Simulation summary

1. TlCuHg2Te4 (I-42m): DFT (r2SCAN) total magnetic moment per formula unit 0.00 μB
2. YIrGe (P-6m2): DFT-PBE total magnetic moment per formula unit 0.00 μB
3. CuCo<sub>4</sub>Ni<sub>3</sub> (P-4m2): WC (remark: another spin order may be lower) total magnetic moment per formula unit 8.13 μB
4. TlAgHfTe<sub>3</sub> (Cmc2<sub>1</sub>): DFT (r2SCAN) total magnetic moment per formula unit 0.00 μB
5. NiNb2O6 (P42/mnm): DFT (r2SCAN) (remark: other calculations of this phase find no net moment) total magnetic moment per formula unit 2.00 μB
6. Hf2NS (P63/mmc): DFT (r2SCAN) total magnetic moment per formula unit 0.00 μB
7. MnCu2Sb (Fm-3m): PBEsol+SOC (remark: another spin order may be lower) total magnetic moment per formula unit 3.86 μB
8. MnNiS<sub>2</sub>O<sub>8</sub> (P-3m1): MS2 (remark: another spin order may be lower) total magnetic moment per formula unit 7.00 μB
9. Sr<sub>3</sub>In<sub>2</sub>O<sub>6</sub> (I4/mmm): hybrid DFT (HSE06) total magnetic moment per formula unit 0.00 μB
10. Ni<sub>2</sub>PdPt<sub>2</sub> (R-3m): DFT (r2SCAN) total magnetic moment per formula unit 0.00 μB
11. UCu<sub>2</sub>Si<sub>2</sub> (I4/mmm): optB88-vdW total magnetic moment per formula unit 0.00 μB
12. Ba<sub>4</sub>As<sub>2</sub>Te (I-42d): r2SCANh total magnetic moment per formula unit 0.00 μB
13. MnSnSe<sub>4</sub> (P2/m): DFT (r2SCAN) (remark: other calculations of this phase find no net moment) total magnetic moment per formula unit 2.96 μB
14. Fe<sub>3</sub>B<sub>4</sub> (Immm): DFT (r2SCAN) total magnetic moment per formula unit 0.00 μB
15. NaHSe (P21/m): DFT (r2SCAN) total magnetic moment per formula unit 0.00 μB
16. UNiP2 (P4/nmm): PBEsol+SOC (remark: another spin order may be lower) total magnetic moment per formula unit 0.89 μB
17. CeSeF (P63/mmc): TM (remark: another spin order may be lower) total magnetic moment per formula unit 1.00 μB
18. Sc<sub>3</sub>O<sub>4</sub> (P321): DFT (r2SCAN) total magnetic moment per formula unit 0.00 μB
19. Hf5In2B8 (R-3m): DFT (r2SCAN) total magnetic moment per formula unit 0.00 μB
20. K2NaInBi2 (Pmc21): r2SCAN+rVV10 total magnetic moment per formula unit 0.00 μB
21. Cu<sub>3</sub>GaTe<sub>4</sub> (Pmn2<sub>1</sub>): DFT (r2SCAN) total magnetic moment per formula unit 0.00 μB
22. Ca<sub>2</sub>Au<sub>3</sub> (Cmcm): DFT-PBE total magnetic moment per formula unit 0.00 μB
23. In2GeS5 (Pmmn): r2SCAN+rVV10 total magnetic moment per formula unit 0.00 μB
24. Ca2EuI6 (C2/m): r2SCAN+rVV10 total magnetic moment per formula unit 7.00 μB